Computed values

[r2SCAN+rVV10] C15 V2Ta: unit-cell volume (Z = 8) = 355.2 Å³, volume per atom = 14.80 Å³
[GGA-PBEsol] PtIrGe2 (Pmn2_1): unit-cell volume = 128.1 Å³, number of atoms in the cell = 8
[revPBE] orthorhombic perovskite MnNaF3: unit-cell volume = 278.0 Å³, number of formula units Z = 4
[r²SCAN] Ga3Ta4C3 (P-3m1): unit-cell volume = 138.2 Å³, number of atoms in the cell = 10
[r²SCAN] LiMgSbO4 (C2/m): unit-cell volume (Z = 4) = 290.6 Å³
[r2SCAN+rVV10] B2 TlLa: unit-cell volume (2 atoms) = 61.68 Å³, volume per atom = 30.84 Å³
[SOGGA] RuTaZr (I4mm): unit-cell volume (Z = 2) = 103.0 Å³
[r²SCAN] Si2GeSn (R3m): unit-cell volume (hexagonal axes) = 289.4 Å³, number of atoms in the cell = 12
[SevenNet-l3i5 (machine-learned potential)] GeSnN2 (R-3m): unit-cell volume (hexagonal axes, 12 atoms) = 155.0 Å³
[GGA-PBEsol] Pd5La (P6/mmm): unit-cell volume (6 atoms) = 107.6 Å³
[GGA-PBEsol] Pd2YB2C (I4/mmm): unit-cell volume = 148.7 Å³, number of atoms in the cell = 12, volume per atom = 12.39 Å³
[SevenNet-l3i5 (machine-learned potential)] Al2AsSb (R3m): unit-cell volume (hexagonal axes, 24 atoms) = 646.5 Å³, volume per atom = 26.94 Å³
[GGA-PBEsol] HfZrCN (R3m): unit-cell volume (hexagonal axes) = 144.5 Å³, number of formula units Z = 3
[r²SCAN] InHfRu2 (P4/mmm): unit-cell volume = 65.88 Å³, number of atoms in the cell = 4, volume per atom = 16.47 Å³
[r²SCAN] Rh3Y2Ge5 (Ibam): unit-cell volume = 709.2 Å³, number of atoms in the cell = 40, volume per atom = 17.73 Å³
[r²SCAN] FeHf2P2 (P6_3/mmc): unit-cell volume = 155.8 Å³, number of formula units Z = 2
[r2SCAN+rVV10] Ga4Co2Sc (R-3m): unit-cell volume (hexagonal axes) = 301.3 Å³, number of atoms in the cell = 21, volume per atom = 14.35 Å³
[r²SCAN] GaRuMg (Cmcm): unit-cell volume = 188.4 Å³, number of atoms in the cell = 12
[r2SCAN+rVV10] InTlCsH (Imm2): unit-cell volume (Z = 2) = 225.7 Å³, volume per atom = 28.21 Å³
[PET-OMAD-S (machine-learned potential)] V3Te (I-42m): unit-cell volume = 489.7 Å³, number of formula units Z = 8
[rev-vdW-DF2] GeReS2Se2 (P3m1): unit-cell volume = 121.3 Å³, number of formula units Z = 1
[r²SCAN] Sc2O3 (R3m): unit-cell volume (hexagonal axes) = 183.7 Å³, number of atoms in the cell = 15
[PBE+D3(BJ)] alpha-SnO (P4/nmm): unit-cell volume = 69.62 Å³, number of formula units Z = 2
[HSEsol] Cs12TiSn3Te12 (P1): unit-cell volume = 1271 Å³, number of atoms in the cell = 28
[GGA-PBEsol] Al3PAs2 (P6_3mc): unit-cell volume (12 atoms) = 264.5 Å³
[GGA-PBEsol] ZnCdRb2As2 (P-6m2): unit-cell volume = 179.8 Å³, number of atoms in the cell = 6, volume per atom = 29.97 Å³
[r²SCAN] Y3AuGa3Ge2 (P-62m): unit-cell volume = 183.7 Å³, number of atoms in the cell = 9
[HSE] Sn3Cr2Ge (Amm2): unit-cell volume = 205.2 Å³, number of formula units Z = 2, volume per atom = 17.10 Å³
[LAK] K3P (P6_3/mmc): unit-cell volume (8 atoms) = 273.4 Å³
[SevenNet-0 (machine-learned potential)] Hf5C4N (R-3m): unit-cell volume (hexagonal axes) = 371.7 Å³, number of atoms in the cell = 30
[r2SCAN+D3(BJ)] Hg2ZnSe3 (P1): unit-cell volume (12 atoms) = 289.6 Å³
[GGA-PBE] SrY2Si2 (P4mm): unit-cell volume (Z = 1) = 184.0 Å³